Crystal  Space group  Theory  Result
potassium chromium oxide (K<sub>2</sub>CrO<sub>3</sub>)  C2/c  r2SCAN+U  magnetisation 0.25 T
K3EuSb2O6  P-3m1  DFT (r2SCAN)  magnetisation 0.30 T
CaCr<sub>2</sub>O<sub>2</sub>(PO<sub>4</sub>)<sub>2</sub>  Fddd  r2SCAN+U  magnetisation 0.29 T; spin polarisation at Fermi level 100 %
barium zinc tin nitride (Ba<sub>2</sub>ZnSnN)  P2<sub>1</sub>/m  r2SCAN+rVV10  magnetisation 0.029 T; spin polarisation at Fermi level -64 %
potassium yttrium fluoride (K<sub>3</sub>YF<sub>7</sub>)  Cm  DFT (r2SCAN)  magnetisation 0.059 T; spin polarisation at Fermi level -100 %
RbMnHP<sub>3</sub>O<sub>10</sub>  C2/c  r2SCAN+U  magnetisation 0.21 T
RbNiAsF<sub>6</sub>  P3  r2SCAN+U  magnetisation 0.15 T
potassium niobium iodide (K<sub>2</sub>NbI<sub>8</sub>)  C2/m  r2SCAN+rVV10  magnetisation 0.004 T; spin polarisation at Fermi level 77 %
intermetallic Cr<sub>3</sub>Fe  Pm-3n  DFT (r2SCAN)  magnetisation 0.47 T; spin polarisation at Fermi level 14 %
chromium aluminum silicide (CrAlSi)  Fdd2  DFT (r2SCAN)  magnetisation 0.31 T; spin polarisation at Fermi level -100 %
yttrium silver germanide (Y<sub>6</sub>AgGe<sub>2</sub>)  P-62m  DFT (r2SCAN)  magnetisation 0.18 T; spin polarisation at Fermi level 68 %
intermetallic SrFeSn<sub>3</sub>  I4mm  DFT (r2SCAN)  magnetisation 0.17 T; spin polarisation at Fermi level -40 %
thallium cobalt iron bromide TlCoFe2Br8  P1  r2SCAN+U+rVV10  magnetisation 0.19 T
intermetallic La<sub>2</sub>ZnGa<sub>3</sub>  Fmmm  DFT (r2SCAN)  magnetisation 0.028 T; spin polarisation at Fermi level 3 %
cesium cadmium americium telluride (CsCdAmTe<sub>3</sub>)  Cmcm  r2SCAN+rVV10  magnetisation 0.31 T; spin polarisation at Fermi level 100 %
Ba<sub>2</sub>CaCuGa<sub>2</sub>F<sub>14</sub>  C2/c  DFT (r2SCAN)  magnetisation 0.043 T